First-principles data

MgZnSn₂As₄ [I4̄, tetragonal] by GGA-PBEsol → unit cell volume 419.8 Å³, number of formula units Z 2
SiTe3 [P4/mmm] by revTPSS → conventional cell volume 114.2 Å³, number of formula units Z 1
Sr₃WO₆ [P2₁/c, monoclinic] by r2SCANh → conventional cell volume (Z = 2) 293.2 Å³
Ca₂AsI [R3m, rhombohedral] by MACE-MPA-0 (machine-learned potential) → volume of the unit cell (hexagonal axes) 387.7 Å³, number of atoms in the cell 12